Simulation summary

| Compound | Symmetry | Method | Result |
|---|---|---|---|
| C11H16Cl2N2OPdS | P-1 | r²SCAN+rVV10 | energy above hull 242 meV/atom; cohesive energy 4.44 eV/atom; density 2.00 g/cm³ |
| GdCo3O6 | C2/m | r²SCAN+U | energy above hull 20 meV/atom; density 6.50 g/cm³ |